DFT results

tetragonal ordered Hf0.8Zr0.2Co (P4/mmm)
functional: r²SCAN
logarithmic derivative of the magnetic moment with respect to volume: 1.67
bulk modulus B: 146 GPa

orthorhombic CaNi4O6 (Cmcm)
functional: r2SCAN+U
logarithmic derivative of the magnetic moment with respect to volume: 0.32
bulk modulus B: 169 GPa

hexagonal Nb2Fe3Zn (P63/mmc)
functional: r²SCAN
logarithmic derivative of the magnetic moment with respect to volume: 1.56
bulk modulus B: 166 GPa

tetragonal NiRh4Zn2Ge (P4/mmm)
functional: r²SCAN
logarithmic derivative of the magnetic moment with respect to volume: 0.76
bulk modulus B: 212 GPa

rhombohedral Mn3Ge2 (R-3m)
functional: r²SCAN
logarithmic derivative of the magnetic moment with respect to volume: 1.31
bulk modulus B: 71.8 GPa

tetragonal Ti4VGa5 (P4/mmm)
functional: r²SCAN
logarithmic derivative of the magnetic moment with respect to volume: 4.63
bulk modulus B: 121 GPa

orthorhombic Sc6PdIn5 (Cmmm)
functional: r²SCAN
logarithmic derivative of the magnetic moment with respect to volume: 1.14
bulk modulus B: 77.3 GPa

tetragonal Y2CoAuC (P4/mmm)
functional: r²SCAN
logarithmic derivative of the magnetic moment with respect to volume: 2.77
bulk modulus B: 114 GPa

CeAu4Cd2 (I4/mmm)
functional: r²SCAN
logarithmic derivative of the magnetic moment with respect to volume: 0.38
bulk modulus B: 103 GPa

SrLaMnO4 (I4mm)
functional: r2SCAN+U
logarithmic derivative of the magnetic moment with respect to volume: 0.24
bulk modulus B: 148 GPa

orthorhombic TiFeSi (Amm2)
functional: r²SCAN
logarithmic derivative of the magnetic moment with respect to volume: 2.14
bulk modulus B: 157 GPa

orthorhombic La3Mn2N5 (Immm)
functional: r²SCAN
logarithmic derivative of the magnetic moment with respect to volume: 0.59
bulk modulus B: 147 GPa